Simulation summary

tetragonal InAgSiS4 in I-4 by r2SCAN => S_vib at 50 K 36.4 J/(mol K), S_vib at 100 K 84.7 J/(mol K), S_vib at 200 K 163.8 J/(mol K), S_vib at 298 K 221.2 J/(mol K), S_vib at 600 K 334.6 J/(mol K), S_vib at 1000 K 422.1 J/(mol K)
LuNi4In in F-43m by PBEsol+DMFT => electronic specific-heat coefficient γ 15.810 mJ/(mol K²)
IrInGa2 in Cmcm by r2SCAN => energy above the convex hull 29 meV per atom, atomisation energy per atom 4.15 eV atom⁻¹, total DOS at the Fermi energy 0.29 per eV per atom, bare electronic specific heat coefficient γ 2.76 mJ/(mol K²), density 10.55 g/cm^3, formation energy E_f calculated with spin–orbit coupling (SOC) -0.344 eV atom⁻¹
amorphous Si0.72Y0.21Al0.07O0.38N0.98 by r²SCAN+rVV10 (remark: a learned potential made the glass) => vibrational entropy (300 K) 1.58 k_B per atom, ZPVE 99.3 meV per atom
tetragonal NiScP2 in P4/nmm by r2SCAN => energy above the convex hull 102 meV per atom, atomisation energy per atom 4.86 eV atom⁻¹, total DOS at the Fermi energy 0.63 per eV per atom, bare electronic specific heat coefficient γ 5.92 mJ/(mol K²), density 4.72 g/cm^3
monoclinic V5TaC3 in C2/m by r²SCAN+DMFT at 600 K with a fixed double counting => magnetic-ion character at the poorer band edge in DMFT, set to 0 if gapless or if a wide band determines the gap 0.00 %, electronic heat capacity coefficient by DMFT 16.11 mJ/(mol K²)
hexagonal AlCu3 in P6_3/mmc by PBEsol => entropy at 298.15 K 120.40 J/(mol K)
hexagonal Al3RhNb2 in P6_3/mmc by PBEsol+DMFT => electronic specific-heat coefficient γ 12.210 mJ/(mol K²)
tetragonal Al2BaS4 in I422 by r²SCAN+rVV10 => isochoric heat capacity C_V at T = 50 K 39.9 J/(mol K), isochoric heat capacity C_V at T = 100 K 83.3 J/(mol K), isochoric heat capacity C_V at T = 200 K 130.9 J/(mol K), isochoric heat capacity C_V at T = 298 K 151.2 J/(mol K), isochoric heat capacity C_V at T = 600 K 168.0 J/(mol K), isochoric heat capacity C_V at T = 1000 K 172.2 J/(mol K)
tetragonal SnBaF4 by r²SCAN+rVV10 => isochoric heat capacity C_V at T = 50 K 42.6 J/(mol K), isochoric heat capacity C_V at T = 100 K 85.2 J/(mol K), isochoric heat capacity C_V at T = 200 K 123.6 J/(mol K), isochoric heat capacity C_V at T = 298 K 136.2 J/(mol K), isochoric heat capacity C_V at T = 600 K 146.4 J/(mol K), isochoric heat capacity C_V at T = 1000 K 148.2 J/(mol K)
monoclinic Al3W2Zr4C3 in C2/c by r2SCAN => energy above the convex hull 75 meV per atom, atomisation energy per atom 6.63 eV atom⁻¹, total DOS at the Fermi energy 0.32 per eV per atom, bare electronic specific heat coefficient γ 9.0 mJ/(mol K²), density 7.62 g/cm^3, formation energy E_f calculated with spin–orbit coupling (SOC) -0.598 eV atom⁻¹
monoclinic ZnPt3Fe in C2/c by r2SCAN => energy above the convex hull 52 meV per atom, atomisation energy per atom 5.02 eV atom⁻¹, total DOS at the Fermi energy 0.46 per eV per atom, bare electronic specific heat coefficient γ 5.40 mJ/(mol K²), density 16.26 g/cm^3, formation energy E_f calculated with spin–orbit coupling (SOC) -0.362 eV atom⁻¹
tetragonal Ni2PtCo5 in I4/mmm by PBEsol+DMFT => electronic specific-heat coefficient γ 134.80 mJ/(mol K²)
tetragonal Ga4CoSc5 in P4/mmm, ε_biax = -3% in the (001) plane, all other strains zero by PBEsol+DMFT => electronic specific-heat coefficient γ 16.45 mJ/(mol K²)
tetragonal RuYGe3 in I4mm by PBEsol+DMFT => electronic specific-heat coefficient γ 4.540 mJ/(mol K²)
TiTa2Al2 in P4/mbm by PBEsol+DMFT => electronic specific-heat coefficient γ 8.125 mJ/(mol K²)
trigonal VMoS3Se in P3m1 by PBEsol+DMFT => electronic specific-heat coefficient γ 12.384 mJ/(mol K²)
HfVBr6 in P-31m by r²SCAN+U+rVV10 => S_vib at 50 K 63.2 J/(mol K), S_vib at 100 K 145.6 J/(mol K), S_vib at 200 K 262.4 J/(mol K), S_vib at 298 K 337.6 J/(mol K), S_vib at 600 K 473.6 J/(mol K), S_vib at 1000 K 575.2 J/(mol K)
Sc2Ni3Cu in P63/mmc by r2SCAN => energy above the convex hull 0.0 meV per atom, atomisation energy per atom 4.75 eV atom⁻¹, total DOS at the Fermi energy 0.51 per eV per atom, bare electronic specific heat coefficient γ 7.20 mJ/(mol K²), density 6.66 g/cm^3
amorphous Ge36Se36Te28 by r²SCAN+rVV10 (remark: a learned potential made the glass) => vibrational entropy (300 K) 5.11 k_B per atom, ZPVE 25.0 meV per atom
Fe6NiIrAl8 in I4/mmm by PBEsol+DMFT => electronic specific-heat coefficient γ 74.83 mJ/(mol K²)
orthorhombic SnSc2 in Pnma by r2SCAN => energy above the convex hull 43 meV per atom, atomisation energy per atom 4.40 eV atom⁻¹, total DOS at the Fermi energy 0.71 per eV per atom, bare electronic specific heat coefficient γ 5.01 mJ/(mol K²), density 5.02 g/cm^3, formation energy E_f calculated with spin–orbit coupling (SOC) -0.630 eV atom⁻¹
InAlO3 in Pnma by r2SCAN => S_vib at 50 K 3.5 J/(mol K), S_vib at 100 K 16.0 J/(mol K), S_vib at 200 K 48.5 J/(mol K), S_vib at 298 K 80.0 J/(mol K), S_vib at 600 K 152.5 J/(mol K), S_vib at 1000 K 212.5 J/(mol K)
Cu3MgAs4O14 in P1, element: Cu by harmonic phonons (r²SCAN+U, with PBEsol+U's Born charges) => ratio of upper to lower edge of the lowest phonon band gap (r2SCAN+U, 1 if no gap) 1.38, r2SCAN+U ZPE 74.2 meV per atom, vibrational contribution to the entropy at T = 298 K from r2SCAN with a Hubbard U correction 438 J/(mol K), C_V at 298 K (harmonic, r²SCAN+U) 398 J/(mol K), average vibrational frequency of Cu atoms (r2SCAN+U) 193 cm^-1, average force constant of copper (r²SCAN+U) 190.2 N/m
trigonal VTaCSe2 in P3m1, at the lattice parameters of TaNbCSe2 by PBEsol+DMFT => electronic specific-heat coefficient γ 3.715 mJ/(mol K²)
tetragonal Al4Co5Ta in P4/mmm by PBEsol+DMFT => electronic specific-heat coefficient γ 10.81 mJ/(mol K²)
monoclinic Pd2RhNi in Cm by r2SCAN => energy above the convex hull 70 meV per atom, atomisation energy per atom 4.52 eV atom⁻¹, total DOS at the Fermi energy 0.96 per eV per atom, bare electronic specific heat coefficient γ 9.00 mJ/(mol K²), density 11.28 g/cm^3
Mg4Ga5 in C2/m by r2SCAN => energy above the convex hull 65 meV per atom, atomisation energy per atom 2.44 eV atom⁻¹, total DOS at the Fermi energy 0.29 per eV per atom, bare electronic specific heat coefficient γ 6.12 mJ/(mol K²), density 4.32 g/cm^3
orthorhombic Pt3TiHf4 in Cmmm by PBEsol+DMFT => electronic specific-heat coefficient γ 27.232 mJ/(mol K²)
C6H7NS in Pc by r²SCAN+rVV10 => S_vib at 50 K 18 J/(mol K), S_vib at 100 K 45 J/(mol K), S_vib at 200 K 94 J/(mol K), S_vib at 298 K 138 J/(mol K), S_vib at 600 K 261 J/(mol K), S_vib at 1000 K 392 J/(mol K)
tetragonal Pt2Pd2Sr2P3 in I-4m2 by r2SCAN => energy above the convex hull 0.0 meV per atom, atomisation energy per atom 4.74 eV atom⁻¹, total DOS at the Fermi energy 0.33 per eV per atom, bare electronic specific heat coefficient γ 7.02 mJ/(mol K²), density 8.50 g/cm^3, formation energy E_f calculated with spin–orbit coupling (SOC) -1.023 eV atom⁻¹
monoclinic Pt3CoV in C2/c by r2SCAN => energy above the convex hull 44 meV per atom, atomisation energy per atom 5.68 eV atom⁻¹, total DOS at the Fermi energy 0.71 per eV per atom, bare electronic specific heat coefficient γ 8.40 mJ/(mol K²), density 16.33 g/cm^3, formation energy E_f calculated with spin–orbit coupling (SOC) -0.378 eV atom⁻¹